r2SCAN meta-GGA run on Ca8Fe3N8 in C2/m finished: luminous transmittance in daylight (10 nm film) = 69 %, −Re(ε)/Im(ε) at a wavelength of 633 nm = 0.00, reflectance R at λ = 633 nm = 20 %, polarization-dependent reflectance difference (633 nm) = 6 points, mean interband contribution to Im ε between 800 and 2500 nm = 4.5, spectrally averaged (700–1350 nm) volume-normalised absorption of a small nanosphere in water = 5.1 μm² per μm³
r²SCAN+rVV10 run on HfO₂-Ta₂O₅-SiO₂ glass (molar ratio 56.3:19.8:24) (remark: a learned potential made the glass) finished: density = 7.279 g/cm3, Young's modulus of elasticity = 104.508 GPa, mean number of nearest neighbours around a cation = 5.620, average distance between bonded atoms = 1.985 angstrom, E_form = -3.300 eV per atom
r2SCAN meta-GGA run on c-BN (001) with a Zr₂Si overlayer finished: interfacial energy = 3.19 J m-2
r2SCAN meta-GGA run on B10 Cs2 K2 O17 in C2/c finished: average net Bader charge per Cs atom = 0.91 e, average net Bader charge per K atom = 0.88 e, average net Bader charge per B atom = 2.43 e, average net Bader charge per O atom = -1.64 e
OFR2 run on CuSi in P63/mmc (remark: doubtful) finished: density of electronic states g(E) within roughly 0.2 eV on either side of the Fermi level = 0.389 states/eV per atom
GGA-PBEsol run on Ba2 Se4 Tc1 in I4/mmm finished: E_form = -1.2 eV per atom
r2SCAN meta-GGA run on Sc5Pt2Sb in I4/mcm, (001) surface finished: surface formation energy = 1.0 J m-2
GGA-PBEsol run on HfZr2NbS8 in C222 finished: V/N = 21 Å³/atom
r2SCAN meta-GGA run on F3 Li1 Rb1 in P2₁/c finished: distance to the convex hull = 68 meV/atom, cohesive energy (E_coh) = 3.42 eV per atom, density = 3.30 g/cm3
r²SCAN+SOC run on orthorhombic perovskite NaZnF₃, negative charge carriers (e⁻) finished: Seebeck coefficient (1e+18 cm⁻³ doping, 300 K) = -404 μV/K, Seebeck coefficient (1e+19 cm⁻³ doping, 300 K) = -214 μV/K, Seebeck coefficient (1e+20 cm⁻³ doping, 300 K) = -68 μV/K
HSE06 hybrid DFT run on As1 Ba1 H1 Hg1 in P4/nmm, biaxially strained by -1% in the (001) plane (remark: doubtful: it relaxed to a cell whose proportions differ from the given one's by over 8%) finished: lowest q = 0 optical phonon frequency ν_opt (minus sign if imaginary) = -29.75 cm^-1
r2SCAN meta-GGA run on Ag1 Au1 Pt2 in P2/m, biaxially strained by -1% in the (001) plane (remark: without LO-TO splitting) finished: highest optical phonon frequency at Γ = 205 cm^-1